First-principles data

| Formula | Symmetry | Case | Theory | Remark | Result |
|---|---|---|---|---|---|
| MgMnZn | P4/nmm, no. 129 | - | hybrid DFT (HSE06) | - | electronic density of states near the Fermi level (within about 0.2 eV) 0.472 states/eV per atom |
| Ti3Pd2PtGe2Si | Amm2, no. 38 | - | DFT (LDA) | - | electronic density of states near the Fermi level (within about 0.2 eV) 0.556 states/eV per atom |
| MoWSi2C4 | P3m1 | - | SG4 | - | electronic density of states near the Fermi level (within about 0.2 eV) 0.433 states/eV per atom |
| HfTiMo2N2 | Pm, no. 6 | +2.25% [001]/[010] shear strain | DFT (r2SCAN) | - | electronic density of states near the Fermi level (within about 0.2 eV) 0.428 states/eV per atom; ΔE vs. the undeformed cell 3.269 meV atom⁻¹; shearing stress 3.655 GPa |
| IrPt8 | I4/mmm, no. 139 | (110) face, 11.7-Å-thick slab | WC | - | electronic density of states near the Fermi level (within about 0.2 eV) 1.825 states/eV per atom |
| NbAu | Pmma | - | DFT (LDA) | - | electronic density of states near the Fermi level (within about 0.2 eV) 0.731 states/eV per atom |
| Pt3Ni | Pmmm | (110) surface, 6.6 Å film | DFT-PBEsol | - | electronic density of states near the Fermi level (within about 0.2 eV) 1.909 states/eV per atom; spin polarization near the Fermi level -37.18 %; maximum local spin moment 0.858 Bohr magnetons |
| 2H-NbS2 | - | uniaxial strain ∥ [11-20]: +1% | r²SCAN+D3(BJ) | - | electronic density of states near the Fermi level (within about 0.2 eV) 0.894 states/eV per atom; ΔE vs. the undeformed cell 0.886 meV atom⁻¹; σ_uniaxial (tensile > 0) 1.571 GPa |
| PuMg2 | Fd-3m, no. 227 | - | DFT (LDA) | - | electronic density of states near the Fermi level (within about 0.2 eV) 2.194 states/eV per atom; spin polarization near the Fermi level 55.46 %; VRH shear modulus G 19.84 GPa; polycrystalline Young's modulus (Hill) 51.42 GPa; stiffness matrix element C11 79.89 GPa; stiffness matrix element C12 23.05 GPa |
| PtNi5 | P4/mmm | - | DFT (r2SCAN) | - | electronic density of states near the Fermi level (within about 0.2 eV) 1.302 states/eV per atom; spin polarization near the Fermi level -75.34 %; maximum local spin moment 0.824 Bohr magnetons |
| Mo3TiC2Ge2 | P3m1, no. 156 | - | r²SCAN+SOC | doubtful | electronic density of states near the Fermi level (within about 0.2 eV) 0.420 states/eV per atom |
| TiNbMoZn | P4mm | - | DFT-PBEsol | - | electronic density of states near the Fermi level (within about 0.2 eV) 0.835 states/eV per atom; average band velocity magnitude at E_F 2.796 10⁵ m/s; VRH shear modulus G 55.03 GPa; polycrystalline Young's modulus (Hill) 148.7 GPa; stiffness matrix element C11 260.7 GPa; stiffness matrix element C12 143.0 GPa |